r²SCAN+rVV10 run on orthorhombic La4CoBiSb (lanthanum cobalt bismuth antimonide) in No. 38 finished: unit cell volume = 416.8 Å³, number of formula units Z = 2
DFT-PBEsol run on hexagonal Mo3AsP2 in No. 190 finished: unit cell volume (Z = 2) = 176.3 Å³
DFT-r2SCAN run on triclinic BiNb3O10 (bismuth niobium oxide) in No. 2 finished: unit cell volume (28 atoms) = 347.8 Å³
DFT-PBEsol run on tetragonal intermetallic ReAlSn in No. 129 finished: unit cell volume = 99.10 Å³, number of formula units Z = 2
PET-OMat-S (machine-learned potential) run on tetragonal TaHfCN in No. 123 finished: unit cell volume (4 atoms) = 45.81 Å³
HSEsol run on orthorhombic Ag2PdO2 (silver palladium oxide) in No. 71 finished: unit cell volume (Z = 2) = 132.9 Å³, volume per atom = 13.29 Å³
DFT-r2SCAN run on hexagonal intermetallic Zr2V3Os in No. 194 finished: unit cell volume = 198.5 Å³, number of formula units Z = 2
DFT-r2SCAN run on cubic AgNaVF6 (silver sodium vanadium fluoride) in No. 216 finished: unit cell volume = 590.2 Å³, number of atoms in the cell = 36